Calculated properties

Formula, Space group, Method, Largest longitudinal-mode acousto-optic figure of merit [10⁻¹⁵ s³/kg], Brillouin figure (n⁷p²/ρv)_max [10⁻⁹ m² s/kg], Pressure derivative of the average refractive index (dn/dP) [10⁻³ per GPa], max. stress optical coefficient (SOC) [per TPa]
Al2MgGe2O8, "P-1, No. 2", r²SCAN+rVV10, 0.78, 34.4, 2.24, 5.37